Simulation summary

GGA-PBEsol predicts that Ta3Hf2Cr3C8 in P2/m has a DOS near E_F (about ±0.4 eV) of 0.490 states/eV per atom, a spin polarisation in the vicinity of the Fermi level of 31.49 %, a Voigt–Reuss–Hill shear modulus of 191.7 GPa, a modulus of elasticity (Hill average) of 468.9 GPa, a largest on-site spin moment of 1.644 μ_B and a ν (Hill average) of 0.223. r2SCAN+rVV10 predicts that C10H12N4O5S2Zn in C2/c has a N 2p orbital occupancy per atom of 3.9, a centre of gravity of the occupied N 2p states with respect to the top of the valence band of -5.54 eV, a H 1s orbital occupancy per atom of 0.5, a centre of gravity of the occupied H 1s states with respect to the top of the valence band of -7.10 eV, a S 3p orbital occupancy per atom of 3.8 and a centre of gravity of the occupied S 3p states with respect to the top of the valence band of -3.88 eV. r²SCAN predicts that ZnNb2Hf2 in I4/mmm has a shear modulus μ of 49.5 GPa, an E of 132 GPa, a Poisson ratio of 0.33, a ρ_calc of 10.8 g/cm³, a hydrostatic bulk modulus of 131 GPa and an elastic anisotropy (universal index) of 0.08. r²SCAN gives UCm4O10 in I4/m a μ_U of 0.22 μ_B and a μ_Cm of 6.11 μ_B.